DFT results

Compound	Functional	Remark	Electronic dielectric constant	Static dielectric constant
a-Zr0.51Si0.49O2	r²SCAN+rVV10	a learned potential made the glass	3.31	11.3
amorphous hafnium aluminum lanthanum oxynitride (Al/(Hf+Al+La) = 0.05, La/(Hf+Al+La) = 0.05, N/(N+O) = 0.5)	r²SCAN+rVV10	a learned potential made the glass	5.85	24.2
a-Ti0.68Nb0.32O2.16	r²SCAN+rVV10	a learned potential made the glass	5.27	29.6
melt-quenched amorphous Hf–Al–Mg–O (21.2 at.% Hf, 8.9 at.% Al, 7.1 at.% Mg and 62.8 at.% O)	r²SCAN+rVV10	a learned potential made the glass	3.78	15.3
amorphous Hf76Ti13Al11 oxide	r²SCAN+rVV10	a learned potential made the glass	4.40	21.1
a-Si–C–N (39 at.% Si, 25 at.% C and 36 at.% N, 3.017 g/cm3)	r²SCAN+rVV10	a learned potential made the glass	6.83	12.1
amorphous Hf46Si39La15 oxide	r²SCAN+rVV10	a learned potential made the glass	3.44	12.5
a-Hf0.54Y0.24Al0.11Ti0.11O1.825	r²SCAN+rVV10	a learned potential made the glass	4.17	18.4